At the r2SCAN+rVV10 level, AgTa2F12 (P-1, No. 2) shows a size of the spin moment per silver atom with spin-orbit interaction included of 0.62 μ_B and a total spin magnetization with SOC of 0.99 μB per formula unit.